Formula, Space group, Method, Unit cell volume [Å³], Number of atoms in the cell
Mo3Nb3C2N4, "P-3m1, No. 164", GGA-PBEsol, 125.8, 12